Computed values

formula, space group, theory, remark, result
Hf2C, No. 62, r²SCAN, -, absorptive part of the interband relative permittivity at 0.5 eV 39; absorptive part of the interband relative permittivity at 0.75 eV 39; absorptive part of the interband relative permittivity at 1 eV 24; absorptive part of the interband relative permittivity at 1.25 eV 19; absorptive part of the interband relative permittivity at 1.5 eV 16; absorptive part of the interband relative permittivity at 2 eV 11
BiNb2O7, No. 14, r2SCAN+rVV10, -, formation energy -2.40 eV/atom
Hf2ZrPd4Si4, No. 71, HSE, doubtful: it includes the strain energy of another functional's geometry, formation energy -1.01 eV/atom
MoP, No. 63, PBEsol+DMFT, -, largest long-lived d-shell local moment in the paramagnetic state 0.091 μB; largest instantaneous d-shell magnetic moment 1.735 μB; m*/m_band 1.103
Sr2Mg3Rh2, C2/m, r²SCAN, -, C11 69.1 GPa; C12 27.5 GPa; C13 28.3 GPa; C22 75.7 GPa; C23 47.7 GPa; C33 75.2 GPa
Au5Zn7, No. 12, r²SCAN, -, width of the energy range where the principal components of Re ε differ in sign 0.00 eV; ⟨ε2^inter⟩ (800–2500 nm) 54
BaTm2CuO5, Pnma, r2SCAN shifted to the HSE06 gap, -, refractive index na at 589 nm 2.08; refractive index n along [010] at λ = 589 nm 2.07; refractive index along the c axis at 589 nm 1.97
tin(100)/calcium scandate (100) contact, -, r2SCAN+rVV10 with HSE06 band edges, this method failed a lab check: a barrier's change between two metals on one substrate, Ec − EF at the interface 2.29 eV; EF − Ev at the interface 2.90 eV
Na5USe5, C2/m, r2SCAN+rVV10 shifted to the HSE06 gap, -, "n (λ = 589 nm, E at 10° to a) 2.70; RI at 589 nm (29° from the c axis) 2.83; refractive index at 589 nm nearly normal to the ac plane 3.07"
pavonite (AgBi3S5), -, r2SCAN shifted to the HSE06 gap, -, zero-frequency electronic refractive index 3.49; electronic part of the relative permittivity (εel) 12.2; real part of the complex refractive index at 589 nm 4.44; long-wavelength refractive-index anisotropy 0.244; Δn at 589 nm 0.505; lowest photon energy with direct absorption coefficient α_dir ≥ 1 μm⁻¹ 1.68 eV
CrTiF6, C2/m, r2SCAN+U, -, effective mass of electrons along the crystallographic b axis 0.90 m_e; electron effective mass along c 1.0 m_e
Ba4PbS5, No. 79, r2SCAN+rVV10, -, distance between the nearest lead and sulfur atoms 2.74 Å; distance between the nearest barium and sulfur atoms 3.15 Å